DFT results

Calculations on Cu1 Pd1 Ti4 in I422 with r2SCAN yield a volume of the conventional unit cell of 192.2 Å³ and a number of atoms in the cell of 12.